First-principles data

Calculations on Hf3GaC2 [P63/mmc] with DFT-PBEsol yield a cell volume of 176.5 Å³, a number of atoms in the cell of 12 and a volume per atom of 14.71 Å³. With MACE-MPA-0 (machine-learned potential), we obtain for tetragonal TaNbCo4Al2 [P4/mmm] a unit-cell volume of 103.6 Å³ and a number of formula units Z of 1.